DFT results

formula; symmetry; theory; remark; result
Ga2TeSe; P6_3mc; HSE06+D3; -; "unit cell volume 224.1 Å³; number of formula units Z 2; volume per atom 28.01 Å³"
Fe5Ni; P-3m1; MACE-MPA-0 (machine-learned potential); -; "unit cell volume 70.59 Å³; number of formula units Z 1; volume per atom 11.76 Å³"
UFe2Ge2; I4/mmm; BEEF-vdW; doubtful: the cell isn't fully relaxed; "unit cell volume 158.5 Å³; number of atoms in the cell 10"
LuCu6O8; Fm-3m; SevenNet-l3i5 (machine-learned potential); -; "unit cell volume 795.1 Å³; number of atoms in the cell 60"